Computed values

Q: What does PBEsol + spin-orbit coupling give for SrAuSi3 (I4mm)?
A: The relative increase in electrical resistivity with temperature at 300 K is 0.38 % per K, the volume resistivity at 77 K is 2.6 micro-ohm cm, the 8 nm wire resistivity at 300 K along the best of three axes is 26 micro-ohm cm, the current-weighted carrier mean free path ℓ (300 K) is 9.8 nm, the transport relaxation time τtr (Drude model, 300 K) is 10 fs and the Wiedemann–Franz estimate of κe at T = 300 K is 37 W m⁻¹ K⁻¹.